Computed values

According to r2SCAN meta-GGA, U2MnCo3Si4 (P-4m2, No. 115) has a mean atomic volume of 14.8 Å^3/atom. According to rVV10, cubic perovskite CsCaCl3 has a mean atomic volume of 31.2 Å^3/atom. At the r²SCAN+rVV10 level, Zr3MnAl3Si2 (P-62m) shows a mean atomic volume of 16.5 Å^3/atom. According to r2SCAN meta-GGA, TiFeCoSi (F-43m) (+0.75% biaxial strain in the (001) plane) has a mean atomic volume of 11.5 Å^3/atom. At the HSE06 hybrid DFT level, Ir8Li3CuGe4 (I4/mmm, No. 139) shows a mean atomic volume of 13.0 Å^3/atom. At the r²SCAN+SOC level, LuScIn4S8 (C2/m, No. 12) (-2% biaxial strain in the (010) plane) shows a mean atomic volume of 23.5 Å^3/atom. At the r2SCAN meta-GGA level, Na3Ti2VSe6 (C2/m, No. 12) shows a mean atomic volume of 21.2 Å^3/atom. At the r2SCAN meta-GGA level, Sr2CuAg (Amm2) shows a mean atomic volume of 30.0 Å^3/atom. At the r2SCAN meta-GGA level, B2Al5As4Sb3 (R3m) shows a mean atomic volume of 22.8 Å^3/atom. According to HSE06 hybrid DFT, Mn2Co3Tl (Cmmm) (remark: doubtful: it relaxed to a cell whose proportions differ from the given one's by over 8%) has a mean atomic volume of 15.3 Å^3/atom. According to r2SCAN meta-GGA, Y2PdGe6 (Amm2, No. 38) has a mean atomic volume of 20.0 Å^3/atom. According to r²SCAN+D4, SiC2N4 (Pn-3m, No. 224) has a mean atomic volume of 20.9 Å^3/atom. According to r2SCAN meta-GGA, ScZr2N3 (Immm, No. 71) has a mean atomic volume of 11.8 Å^3/atom. According to r2SCAN meta-GGA, a substitutionally disordered alloy of Mo0.75W0.25O3 (P21/c, No. 14) has a mean atomic volume of 13.4 Å^3/atom. At the MACE-MPA-0 (machine-learned potential) level, MnPt2Ni5 (Cmmm, No. 65) shows a mean atomic volume of 12.6 Å^3/atom. At the r2SCAN meta-GGA level, BaAg2Au (R3m) shows a mean atomic volume of 26.9 Å^3/atom.